crystal	theory	valence offset (film less substrate) [eV]	conduction offset (film less substrate) [eV]
Ag2SiS3(10-1) [P2_1/c] on MoS2(0001) [P6_3/mmc]	r2SCAN+rVV10 with HSE06 band edges	-0.37	0.69